Formula	Space group	System	Theory	Result
monoclinic Bi1 Se6 Zr2	C2/m, #12	-	r²SCAN+rVV10	energy above hull 100 meV/atom; cohesive energy 4.50 eV/atom; states at Fermi level 0.29 per eV per atom; unenhanced Sommerfeld coefficient 6.21 mJ/(mol K²); density 5.94 g/cm³; formation energy with spin-orbit coupling -1.054 eV/atom
tetragonal As2 Pd1 Zr1	P4/nmm, #129	-	r²SCAN	energy above hull 61 meV/atom; cohesive energy 4.68 eV/atom; states at Fermi level 0.58 per eV per atom; unenhanced Sommerfeld coefficient 5.52 mJ/(mol K²); density 8.18 g/cm³
tetragonal Ni1 Rh1 Si2	P4mm, #99	-	r²SCAN	energy above hull 94 meV/atom; cohesive energy 5.42 eV/atom; states at Fermi level 0.30 per eV per atom; unenhanced Sommerfeld coefficient 2.80 mJ/(mol K²); density 7.30 g/cm³
hexagonal Co1 Ni5	P-62m, #189	under biaxial strain of +2% in the (0001) plane	PBEsol+DMFT	electronic heat capacity coefficient γ 155.64 mJ/(mol K²)
VCrIrPt	Pmmm	-	r²SCAN	energy above hull 75 meV/atom; cohesive energy 5.71 eV/atom; states at Fermi level 0.76 per eV per atom; unenhanced Sommerfeld coefficient 7.16 mJ/(mol K²); density 14.62 g/cm³; formation energy with spin-orbit coupling -0.463 eV/atom
monoclinic Cu3 Ni2 Y2	C2/m, #12	-	PBEsol+DMFT	electronic heat capacity coefficient γ 10.269 mJ/(mol K²)
(100) monoclinic Cu3 Pd2 Y2 surface	C2/m, #12	8.9-Å-thick slab	PBEsol+DMFT	electronic heat capacity coefficient γ 7.749 mJ/(mol K²)
orthorhombic Ga1 O4 V1	Cmcm, #63	-	r²SCAN	mean linear thermal expansion coefficient at 300 K 6.096 10⁻⁶/K; mean Grüneisen parameter at 300 K 0.753; heat capacity at constant pressure at 300 K 107.34 J/(mol K); entropy at 298.15 K 98.40 J/(mol K)